Computed values

crystal  symmetry  functional  remark  unit-cell volume [Å³]  number of atoms in the cell
tetragonal intermetallic NdCuSn3  I4mm, tetragonal  r²SCAN  not the ground state  249.9  10
monoclinic CdHgSTe  P2, monoclinic  PBE  -  339.1  12